| Formula | Space group | Theory | Remark | Result |
|---|---|---|---|---|
| rhombohedral Ti₂Pt₂GeC | R3m, no. 160 | rSCAN | - | cell volume (hexagonal axes) 287.4 Å³; number of atoms in the cell 18 |
| monoclinic Li₂MgSnSe₄ | Pc, no. 7 | r2SCAN+rVV10 | - | cell volume 407.7 Å³; number of formula units Z 2 |
| orthorhombic LaHf₃N₅ | Cmcm, no. 63 | GGA-PBE | - | cell volume 479.5 Å³; number of formula units Z 4; volume per atom 13.32 Å³ |
| rhombohedral Bi₂MnTe₄ | R-3m, no. 166 | r2SCAN0 | - | cell volume (hexagonal axes) 693.4 Å³; number of formula units Z 3 |
| tetragonal SrMg₄ | I4/m, no. 87 | r²SCAN | - | cell volume (Z = 2) 280.8 Å³ |
| AuCd2InSe4 | Cm | vdW-DF-C09 | - | cell volume (Z = 2) 443.8 Å³ |
| rhombohedral CaAl₂Se₄ | R-3m, no. 166 | r2SCAN+rVV10 | - | cell volume (hexagonal axes, 21 atoms) 539.3 Å³; volume per atom 25.68 Å³ |
| cubic FeCo₂Ga | Fm-3m, no. 225 | GGA-PBEsol | - | cell volume (16 atoms) 178.8 Å³; volume per atom 11.18 Å³ |
| trigonal Ni₂AlSi₂ | P-3m1, no. 164 | r²SCAN | - | cell volume (5 atoms) 62.55 Å³ |
| orthorhombic MoCo₂B₄ | Immm, no. 71 | vdW-DF-cx | - | cell volume 114.2 Å³; number of formula units Z 2 |
| monoclinic Ti₂Se | C2/m, no. 12 | r²SCAN | - | cell volume (24 atoms) 435.7 Å³ |
| hexagonal ZnSc₂HfO₆ | P-6m2, no. 187 | SevenNet-l3i5 (machine-learned potential) | - | cell volume 123.9 Å³; number of formula units Z 1; volume per atom 12.39 Å³ |
| Mg6Pd5In | Immm | r²SCAN | - | cell volume 398.9 Å³; number of formula units Z 2 |
| trigonal MgGeN₂ | P3m1, no. 156 | GGA-PBEsol | - | cell volume (4 atoms) 48.12 Å³ |
| hexagonal diamond Si | P6₃/mmc, no. 194 | WC | - | cell volume (4 atoms) 81.48 Å³ |
| rhombohedral TlAsF₆ | R-3, no. 148 | r²SCAN | - | cell volume (hexagonal axes) 364.0 Å³; number of formula units Z 3; volume per atom 15.17 Å³ |
| InGaAl2O6 | Cm | r2SCAN+rVV10 | - | cell volume (20 atoms) 214.2 Å³ |
| MnFe3B4 | Pm | r²SCAN | - | cell volume (8 atoms) 66.00 Å³; volume per atom 8.250 Å³ |
| orthorhombic Tl₂GeClBr₃ | Immm, no. 71 | WC | - | cell volume (14 atoms) 454.3 Å³ |
| monoclinic ZnSb₂F₈ | C2/m, no. 12 | rev-vdW-DF2 | - | cell volume 323.4 Å³; number of atoms in the cell 22 |
| tetragonal BePbZn₂S₄ | I-42m, no. 121 | HSE | - | cell volume 336.3 Å³; number of atoms in the cell 16 |
| orthorhombic BiF₃ | Cmcm, no. 63 | HSE06+D3 | doubtful: two programs disagree under rev-vdW-DF2 | cell volume 219.1 Å³; number of atoms in the cell 16 |
| hexagonal LaCu₂Ga₃ | P6/mmm, no. 191 | LAK | - | cell volume 109.1 Å³; number of atoms in the cell 6; volume per atom 18.18 Å³ |
| rhombohedral Bi₂P₂Te₃ | R-3m, no. 166 | GGA-PBEsol | - | cell volume (hexagonal axes) 566.3 Å³; number of formula units Z 3; volume per atom 26.97 Å³ |